DFT (r2SCAN) run on orthorhombic ZnGeN2 (Pna21) finished: G = 104 GPa, Young modulus = 262 GPa, Poisson's coefficient ν = 0.26, volumetric mass density = 6.07 g/cm3, bulk modulus of elasticity = 186 GPa, universal anisotropic index = 0.15
DFT (r2SCAN) run on VMn2Ru3 (P4/mmm) finished: principal component of the electric field gradient at the vanadium site = 0.79 ×10²¹ V/m², EFG asymmetry (V) = 0.00, magnitude of the V quadrupole coupling constant = 0.994 MHz, maximum vanadium nuclear quadrupole resonance (NQR) frequency = 0.213 MHz, principal component of the electric field gradient at the manganese site = 0.20 ×10²¹ V/m², EFG asymmetry (Mn) = 0.00
DFT (r2SCAN) run on ScZnIn2 (P4/mmm, No. 123) finished: D(E) averaged from about 0.2 eV below to about 0.2 eV above E_F = 0.316 states/eV per atom, average Fermi velocity = 8.042 10⁵ m/s
PET-OMat-S (machine-learned potential) run on Zn5AgSi (P4/mmm, No. 123) finished: minimum optical phonon frequency ω_min at the Γ point (imaginary modes negative) = 68.46 1/cm
DFT (r2SCAN) run on Ni4AlSi3 (Pm, No. 6) finished: bulk modulus B = 172 GPa
DFT (r2SCAN) run on BaCu3In3 (Pmmn, No. 59) finished: ⟨V_Bader⟩(Ba) = 25.6 Å^3, ⟨V_Bader⟩(Cu) = 17.8 Å^3, ⟨V_Bader⟩(In) = 23.2 Å^3
vdW-DF3-opt1 run on HfTi2N2 (Immm, No. 71) finished: D(E) averaged from about 0.2 eV below to about 0.2 eV above E_F = 0.398 states/eV per atom
DFT (r2SCAN) run on BaSrPdAu (Amm2, No. 38) finished: imaginary part of the interband dielectric function at 3 eV = 7.1, imaginary part of the interband dielectric function at 5 eV = 4.3
rev-vdW-DF2 run on GaSnSe2 (P3m1, No. 156) finished: computed band gap E_g = 0.00 eV
DFT (r2SCAN) run on Ra4HfZr2TaO12 (P4/mmm) finished: bulk modulus B = 168 GPa
r2SCAN shifted to the HSE06 gap run on Tl2CdSnO6 (R3, No. 146) finished: RI at 589 nm (polarization ⊥ c) = 2.59, RI at 589 nm (along c) = 2.52
DFT (r2SCAN) run on W31Cd (Fm-3m, No. 225), dilute Cd impurity finished: dopant solution energy = 2.45 eV, dopant solution enthalpy ΔH_sol at the solid solubility limit = 2.45 eV, solute misfit volume ΔV = 2.6 Å^3, solute-vacancy binding energy = 0.68 eV
DFT (r2SCAN) run on Ba3Mn2O5 (Immm, No. 71), on the lattice of Ba3Cu2O5 finished: minimum optical phonon frequency ω_min at the Γ point (imaginary modes negative) = 73.41 1/cm
MACE-MPA-0 (machine-learned potential) run on ordered MoGe0.25Sn0.75 (P-6m2, No. 187) (remark: doubtful: it relaxed to a cell whose proportions differ from the given one's by over 8%) finished: minimum optical phonon frequency ω_min at the Γ point (imaginary modes negative) = -31.62 1/cm
DFT (r2SCAN) run on Sr3PbO4 (Fmm2) finished: atomic volume = 17.4 Å^3/atom
r2SCAN+rVV10 run on Pd5InSe2 (I4/mmm, No. 139) finished: bare conduction-electron plasma energy E_p = 2.94 eV, minimum unscreened ħω_p over polarizations = 1.87 eV, lowest-energy plasmon = 4.61 eV, width of the transparency window above the plasmon = 0.00 eV, negative of the ratio of the real to the imaginary part of the permittivity at 633 nm = 0.24, absorptance averaged over the solar spectrum in the opaque limit = 41 %